{"formula": "hexagonal Li10N3Br", "sg": "P-6m2", "xc": "DFT-r2SCAN", "total spin moment [μB per formula unit]": 0.00}
{"formula": "hexagonal yttrium platinum boride YPt2B", "sg": "P6222", "xc": "DFT-r2SCAN", "total spin moment [μB per formula unit]": 0.00}